DFT results

r²SCAN+rVV10 gives Cr3RhTe8 (R-3m) a μ0M of 0.29 T and a spin polarization at EF of 19 %.
HSE06 gives the complex formed by a N-for-O substitution and a Na-for-Mg substitution in periclase (MgO) (remark: N_O–Na_Mg(+4) may not be converged; shallow levels aren't counted) a most positive stable charge state of 4 e.
r²SCAN predicts that the (001) surface of Ag3CuS3 (P2_1/m) has a work function of 5.60 eV.
PBEsol predicts that hexagonal GePd2 (P-62m) (-3% (0001) biaxial strain, out-of-plane dimension fixed) has a lowest zone-center optical phonon frequency (negative if imaginary) of 78.96 cm⁻¹.
r²SCAN+rVV10 gives a CsCl-type NdCd (100)/hexagonal GaN (11-20) junction a d_min (film–substrate) of 2.27 Å and an interface dipole of -1.91 eV.
r²SCAN+rVV10 with HSE06 band edges gives the zinc-blende AlSb (110)/rock-salt NiO (100) interface a hole barrier from AlSb into NiO of 0.85 eV and an electron barrier from NiO into AlSb of -2.22 eV.
rev-vdW-DF2 gives a Ni-for-Cu substitution (site 2 of 2) in famatinite-type AsCu3Se4 (substitution level 1/12) a N(E) within ~0.4 eV of EF of 0.450 states/eV per atom.
Meep, on r²SCAN with the gap of VASP's r²SCAN predicts that Al2MnSi (P4_2/mnm) (gap: own, wavelength: 365, period: 100, width: 30, height: 150) has an extinction ratio of the wire-grid polariser at a wavelength of 365 nm of 51.7 dB and a 365 nm transmittance as a wire-grid polarizer of 59 %.
r²SCAN gives Cd2O7Ta2 (Fd-3m) a highest polar LO phonon frequency of 751 cm⁻¹.
a model fitted to full electron-phonon transport (PBEsol, on bands fitted to HSE06's, with spin-orbit coupling) predicts that zinc-blende BeSe has a maximum p-type power factor (direction-averaged, from a model fitted to full matrix elements) of 30 μW/(cm K²).
r²SCAN shifted to the HSE06 gap + spin-orbit coupling predicts that RbPbYCl6 (P-31c) has a refractive index at 589 nm (E ⊥ c) of 1.81 and an index of refraction for c-polarized light (589 nm) of 1.75.
r²SCAN predicts that a dilute Mn dopant in CaP2Pd2 (I4/mmm) (remark: it replaces Pd; with a chemical potential of -0.71 eV for the replaced atom) has a heat of solution ΔH_sol from the pure element of -0.57 eV.
r²SCAN predicts that AlMnRu2 (P4/mmm) has an unscreened Drude plasma frequency ħω_p of 4.82 eV, a minimum Drude plasma frequency over polarization directions of 4.64 eV, a lowest volume plasmon energy Ep of 20.02 eV, a plasmonic FOM (−Re ε/Im ε) at 633 nm of 0.03, a fraction of incident sunlight absorbed by an opaque specimen of 41 % and a visible light transmission (VLT) through a 10 nm film of 24 %.
r²SCAN predicts that amorphous Zr58N34Pd8 (remark: a learned potential made the glass; some cells are partly ordered; this method failed its lab check) has a total thermal conductivity (T = 600 K) of 6.30 W m⁻¹ K⁻¹.
r²SCAN gives Ba2In2O5 (Pmm2) (remark: signs depend on the cell's orientation) a d31 (SHG) of -5.06 pm/V, a d32 (SHG) of -3.03 pm/V and a d33 (SHG) of 0.09 pm/V.
r²SCAN+rVV10 gives Ca4Rh2CuZn (P-6m2) a modulus of rigidity (G) of 11.7 GPa, a Young's modulus of 31.3 GPa, a Poisson coefficient of 0.34, a ρ of 3.76 g cm⁻³, a bulk modulus under hydrostatic loading of 25.8 GPa and an AU of 2.3.